DFT results

PtZrS2 (platinum zirconium sulfide) (P3m1) was studied in DFT-r2SCAN, where its volume of the unit cell equals 78.04 Å³, its number of atoms in the cell equals 4 and its volume per atom equals 19.51 Å³. Hg3SbI3 (Pm) was studied in DFT-PBEsol, where its volume of the unit cell (Z = 1) equals 264.0 Å³. SiO2 (C2221) was studied in SevenNet-0 (machine-learned potential), where its volume of the unit cell (24 atoms) equals 379.2 Å³. Within DFT-r2SCAN, CaAs2O6 (R3) is found to have a volume of the unit cell (hexagonal axes, Z = 9) of 995.5 Å³. HfMo2VC4 (P4/mmm) was studied in r2SCAN+SOC, where its volume of the unit cell equals 84.07 Å³ and its number of atoms in the cell equals 8. Within r2SCAN+U, BiCrO3 (bismuth chromium oxide) (P21/c) is found to have a volume of the unit cell of 250.6 Å³ and a number of formula units Z of 4. Within DFT-PBE, cubic BaPbO3 is found to have a volume of the unit cell of 82.30 Å³ and a number of formula units Z of 1. K2ZrBr2Cl4 (P4/mnc) was studied in r2SCAN+rVV10, where its volume of the unit cell (18 atoms) equals 516.8 Å³. Within DFT-PBEsol, La2AsTe (C2/m) is found to have a volume of the unit cell (8 atoms) of 244.6 Å³. GaCl3 (gallium chloride) (C2/m) was studied in MS2, where its volume of the unit cell (16 atoms) equals 519.5 Å³. orthoferrite SmFeO3 (Pnma) was studied in vdW-DF-cx, where its volume of the unit cell equals 229.6 Å³ and its number of formula units Z equals 4. intermetallic CaMgCo4 (F-43m) was studied in SevenNet-0 (machine-learned potential), where its volume of the unit cell (24 atoms) equals 345.7 Å³.